HSE06 with spin–orbit coupling gives p-type carriers in Mg3Nb2O8 in Cmce, orthorhombic a highest power factor over relaxation time (300 K) of 11 ×10¹⁰ W/(m K² s), a highest power factor over relaxation time (600 K) of 16 ×10¹⁰ W/(m K² s) and a highest power factor over relaxation time (900 K) of 16 ×10¹⁰ W/(m K² s).